Computed values

| Compound | Symmetry | System | Method | Remark | Result | expt. |
|---|---|---|---|---|---|---|
| monoclinic lanthanum oxyorthosilicate | - | native Si interstitial (Si_i) | r2SCAN with HSE06 band edges | further charges may be stable | E_ZPL (hole capture, initial charge 0) 3.98 eV; relaxation energy E_rel (hole capture, initial charge 0) 0.89 eV; average phonon energy for hole capture in charge state 0 58 meV; lower bound on the electron–phonon coupling strength (Huang–Rhys S) for hole capture at defect charge 0 15.4; classical barrier for nonradiative hole capture in charge state 0 2.67 eV; emission maximum assuming radiative hole capture by a center of charge 0 3.09 eV | - |
| C2 Mn1 Ru1 Y1 | No. 119 | - | r2SCAN+SOC | - | local orbital moment on Y for spin quantisation along the c axis -0.003 μ_B; local orbital moment on Ru for spin quantisation along the c axis 0.005 μ_B; ruthenium orbital moment m_orb for S ∥ a 0.008 μ_B | - |
| orthorhombic barium plumbate | - | - | r2SCAN+SOC | The undoped crystal's own electrons and holes change the coefficient by 10 μV/K or more up to 10¹⁸ per cm³ at 300 K, up to 10²⁰ at 600 K and up to 10²⁰ at 900 K, and the second set's often at heavier doping and lower temperature too. Those values, of which some even have their sign reversed, hang on the gap, and on giving electrons and holes the same relaxation time. r2SCAN usually makes a gap too narrow. HSE06 gives these bands a gap of 0.49 eV | undoped thermopower S at 300 K with relaxation time inversely proportional to the DOS -446 μV/K; undoped thermopower S at 600 K with relaxation time inversely proportional to the DOS -266 μV/K; undoped thermopower S at 900 K with relaxation time inversely proportional to the DOS -205 μV/K | - |
| VRu6Si5 | Cmmm | - | r²SCAN | - | ωp 2.41 eV; Fermi-surface rms average of vF 5.17 ×10⁵ m/s; resistivity–mean free path product (ρλ) 47.0 ×10⁻¹⁶ Ω m²; ωp,min 1.65 eV; ħω_p (max) 2.88 eV; figure of merit ρλ along the optimal transport axis 36.5 ×10⁻¹⁶ Ω m² | - |
| Pb2OF2 | P42/nmc | - | HSE | - | calculated bandgap 3.84 eV | - |
| scandium zirconate (Sc4Zr3O12) | No. 148 | - | HSE | - | ΔEf -3.65 eV/atom | - |
| Cr2 Hg1 O14 P4 | No. 2 | - | r2SCAN+U | - | convex hull distance ΔE_hull 0.0 meV per atom; volumetric mass density 4.30 g cm⁻³; formation energy per atom including spin-orbit coupling -2.303 eV/atom | - |
| Ba3 In8 Zn3 | No. 71 | - | r²SCAN | - | bare intraband plasma frequency ħω_p 3.27 eV; lowest bare plasma energy over all polarisations 3.11 eV; ħω of the lowest plasmon 10.78 eV; quasi-static Q_LSPR (−ε1/ε2) at 633 nm 0.39; αs (opaque sample) 34 %; VLT (10 nm film) 19 % | - |
| φ-AgIn2 | No. 140 | under biaxial strain of -3% in the (001) plane | TASK | - | calculated bandgap 0.00 eV | unstrained AgIn2 (C16, I4/mcm): band gap = 0 eV (a metal, no gap) |
| Ba3 O4 Zn1 | No. 62 | - | HSE | - | cell volume per atom 17.9 Å³ per atom | - |
| Cd2 K2 O3 | No. 14 | - | r²SCAN | - | Pugh ratio (K/G) 3.02; longitudinal sound velocity 4.13 km/s; transverse elastic wave velocity vt 1.98 km/s; average sound velocity 2.23 km/s; ΘD 252 K; minimum lattice thermal conductivity κ_min 0.65 W/m-K | - |
| Cu1 Ga1 O1 S1 | No. 14 | Si incorporated on the Ga sublattice (Si_Ga), under the most favorable growth conditions for the defect | r2SCAN with HSE06 band edges | - | formation energy with the Fermi level at midgap 2.00 eV | - |
| ordered Ga0.5Al0.5BP2 | No. 6 | - | HSE | - | shortest P–neighbor distance in the first coordination shell 1.964 Å; longest P bond length in the first coordination shell 2.359 Å | - |
| gadolinium hexaboride (GdB6) | No. 221 | - | r2SCAN0 | - | second-order elastic constant C33 503 GPa; second-order elastic constant C44 60.3 GPa; second-order elastic constant C66 60.3 GPa | C44 = 42 GPa (single crystal, 200 K, ultrasonic) |
| quaternary Heusler MnFeCoGe | - | - | r²SCAN | - | Ge 4s orbital occupancy per atom 1.4; mean energy of the filled germanium 4s states measured from the Fermi level -10.21 eV; Ge 4p orbital occupancy per atom 3.4; mean energy of the filled germanium 4p states measured from the Fermi level -4.68 eV | - |
| Ga5Al2As7 | I-4m2 | neutral Al vacancy, 28-atom cell | HSE | - | calculated widest band gap in the vicinity of the Fermi level 1.208 eV; calculated electronic gap between occupied and empty levels 0.000 eV | - |
| Ga2 O1 Ti3 | No. 213 | - | r²SCAN | - | Ti 3d contribution to N(EF) in states per eV per Ti atom 0.38; Ga 4s contribution to N(EF) in states per eV per Ga atom 0.012; Ga 4p contribution to N(EF) in states per eV per Ga atom 0.059; O 2p contribution to N(EF) in states per eV per O atom 0.023 | - |
| Y2Zr3N6 | C2/m | - | HSE | - | calculated minimum direct band gap 1.94 eV; calculated Eg^SOC 1.49 eV | - |
| La2MnFeSi4 | Amm2 | - | r²SCAN | - | product of resistivity and electron mean free path along the least favourable axis 104 ×10⁻¹⁶ Ω m² | - |
| La3 Mg1 O1 | No. 44 | - | r2SCAN+rVV10 | - | bare intraband plasma frequency ħω_p 2.85 eV; lowest bare plasma energy over all polarisations 2.53 eV; ħω of the lowest plasmon 7.36 eV; quasi-static Q_LSPR (−ε1/ε2) at 633 nm 0.45; αs (opaque sample) 40 %; VLT (10 nm film) 33 % | - |
| MnGe2 | I4/mcm | - | r²SCAN | - | avg. Bader charge (Mn) 0.34 e; avg. Bader charge (Ge) -0.17 e | - |
| C10H12CoN2O8P2 | No. 2 | - | r2SCAN+rVV10 | - | mean Bader basin volume V_Bader of N 12.9 Å³; mean Bader basin volume V_Bader of H 4.5 Å³; mean Bader basin volume V_Bader of Co 10.6 Å³; mean Bader basin volume V_Bader of C 10.7 Å³; mean Bader basin volume V_Bader of P 2.8 Å³; mean Bader basin volume V_Bader of O 17.1 Å³ | - |
| F6 Fe1 Fr2 | No. 139 | - | r2SCAN+U | - | calculated minimum direct band gap 0.67 eV; calculated Eg^SOC 0.67 eV | - |
| Mo1 Ta4 Zr1 | No. 38 | - | PBEsol+DMFT | - | largest screened d-shell local moment in the paramagnetic phase 0.077 μ_B; largest unscreened (instantaneous) d-shell local moment 1.735 μ_B; mass enhancement m*/m 1.014 | - |